Simulation summary

Q: What does r2SCAN meta-GGA give for Na10YbSn12 (I-43m)?
A: The dE_g/dP is 17.2 meV/GPa, the calculated bandgap volume deformation potential αV is -0.41 eV, the calculated V(∂Eg^dir/∂V) is -0.41 eV and the bulk modulus is 23.8 GPa.

Task: estimate the r2SCAN meta-GGA result for F1 Lu1 O3 Se1 (P2_1/c).
Answer: dE_g/dP -6.5 meV/GPa, calculated bandgap volume deformation potential αV 0.46 eV, calculated V(∂Eg^dir/∂V) 0.70 eV and bulk modulus 70.5 GPa